| compound | symmetry | method | remark | result |
|---|---|---|---|---|
| rhombohedral Sb | R-3m | MACE-MPA-0 (machine-learned potential) | doubtful: it relaxed to a cell whose proportions differ from the given one's by over 8% | unit cell volume (hexagonal axes, 6 atoms) 194.2 Å³ |
| Mg2HfIr2Ag | P-3m1 | r²SCAN | - | unit cell volume (Z = 2) 197.5 Å³ |
| CrF6Ni | No. 87 | HSE | - | unit cell volume 213.8 Å³; number of atoms in the cell 16 |
| ordered In0.6Ga0.2Al0.2N | No. 160 | MACE-MPA-0+D3(BJ) (machine-learned potential) | - | unit cell volume (hexagonal axes) 410.6 Å³; number of atoms in the cell 30 |
| Ba2CoFeMo3NiO18Sr4 | No. 143 | r²SCAN | - | unit cell volume (30 atoms) 375.0 Å³ |
| NSi | No. 58 | PET-OMAD-S (machine-learned potential) | - | unit cell volume 100.4 Å³; number of atoms in the cell 8 |
| FeHf3 | No. 223 | PET-OMat-S (machine-learned potential) | not the ground state | unit cell volume (Z = 2) 151.5 Å³ |
| NbTi | No. 65 | r²SCAN | - | unit cell volume (4 atoms) 69.96 Å³ |
| BrHNa2O | No. 11 | SevenNet-0 (machine-learned potential) | - | unit cell volume (Z = 2) 174.4 Å³ |
| MoPt2-type Pt2V | No. 71 | GGA-PBE | - | unit cell volume (Z = 2) 88.15 Å³; volume per atom 14.69 Å³ |
| Cs2CdPbO4 | P1 | r²SCAN | - | unit cell volume (Z = 3) 437.4 Å³; volume per atom 18.22 Å³ |
| InSc2 | No. 194 | GGA-PBE | - | unit cell volume (Z = 2) 139.1 Å³; volume per atom 23.19 Å³ |
| ordered Ga0.75Al0.25As | No. 38 | PET-OMat-S+D3(BJ) (machine-learned potential) | - | unit cell volume (16 atoms) 366.5 Å³; volume per atom 22.91 Å³ |
| Bi3Ru3O11 | Pn-3 | r²SCAN | - | unit cell volume (Z = 4) 807.2 Å³ |
| BaCsF3 | No. 161 | r²SCAN | - | unit cell volume (hexagonal axes) 745.8 Å³; number of atoms in the cell 30; volume per atom 24.86 Å³ |
| BaO6TiY2 | No. 146 | r²SCAN | - | unit cell volume (hexagonal axes, Z = 6) 823.2 Å³; volume per atom 13.72 Å³ |